Calculated properties

C11b HfPd2 / DFT (r2SCAN) / unit cell volume (6 atoms): 100.7 Å³
TaW2S4Se2 (#156) / rev-vdW-DF2 / unit cell volume: 178.2 Å³ / number of atoms in the cell: 9
ScGaO3 (#140) / DFT (LDA) / unit cell volume (Z = 4): 200.2 Å³
FePdSi4 (#166) / SevenNet-l3i5 (machine-learned potential) / unit cell volume (hexagonal axes, 18 atoms): 256.1 Å³
cubic BaTiO3 (#221) / PW91 / unit cell volume: 65.18 Å³ / number of atoms in the cell: 5
PbSi3CGe3 (#25) / DFT-PBEsol / unit cell volume: 161.6 Å³ / number of atoms in the cell: 8
BaO3 (#41) / DFT (r2SCAN) / unit cell volume: 268.2 Å³ / number of atoms in the cell: 16
BaPdZn2Si (#107) / hybrid DFT (HSE06) / unit cell volume (Z = 2): 209.8 Å³
GeSiC (#164) / PET-OMat-S (machine-learned potential) / unit cell volume (6 atoms): 89.48 Å³ / volume per atom: 14.91 Å³
RhPt2 (#139) / r2SCAN+rVV10 / unit cell volume (6 atoms): 88.50 Å³
VTi2SiC4 (P3m1) / GFN1-xTB (tight binding) / unit cell volume (8 atoms): 89.88 Å³
NiGe (#198) / DFT (r2SCAN) / unit cell volume: 102.0 Å³ / number of atoms in the cell: 8
BaTaS3 (#194) / r2SCAN+rVV10 / unit cell volume: 232.1 Å³ / number of atoms in the cell: 10 / volume per atom: 23.21 Å³
ordered Ge0.5Si0.5O2 (#7) / DFT-PBEsol / unit cell volume (12 atoms): 183.0 Å³
Ti2CN (#166) / MACE-MPA-0 (machine-learned potential) / unit cell volume (hexagonal axes, 24 atoms): 237.7 Å³
CuSe (#225) / DFT-PBE / unit cell volume: 138.2 Å³ / number of atoms in the cell: 8
ZrGe3O8 (Pm) / CHGNet 0.3.0 (machine-learned potential) / unit cell volume (12 atoms): 172.0 Å³ / volume per atom: 14.33 Å³
B1 YSe / DFT (LDA) / unit cell volume: 180.2 Å³ / number of atoms in the cell: 8
MgCdHgO3 (Cmc21) / DFT-PBEsol / unit cell volume: 362.0 Å³ / number of atoms in the cell: 24
Mg3Al (#225) / AM05 / unit cell volume (16 atoms): 330.4 Å³
AlGa5N5As (#156) / rev-vdW-DF2 / unit cell volume: 157.1 Å³ / number of formula units Z: 1 / volume per atom: 13.09 Å³
Ge2Sn3SiN8 (#8) / PET-OMat-S (machine-learned potential) / unit cell volume: 325.6 Å³ / number of formula units Z: 2
V2TaNbN4 (#156) / DFT (r2SCAN) / unit cell volume (8 atoms): 93.98 Å³
CV2 (#164) / r2SCAN+rVV10 / unit cell volume: 32.15 Å³ / number of atoms in the cell: 3